Computed values

| Compound | Symmetry | Theory | BSE absorption cross-section at the first O K-edge peak [Mb] |
|---|---|---|---|
| triclinic SbNOF6 | P1 | the Bethe-Salpeter equation for an X-ray absorption spectrum (on r2SCAN's bands) | 9.79 |